Calculated properties

PET-MAD-S 1.6 (machine-learned potential) predicts that the (11-20) face of niobium gallium carbide MAX phase [#194] (7.8 Å thin film) has a surface energy of 2.5 J m⁻².
r2SCAN+rVV10 gives the (11-20) face of bismuth tellurobromide [#156] a surface energy of 0.5 J m⁻².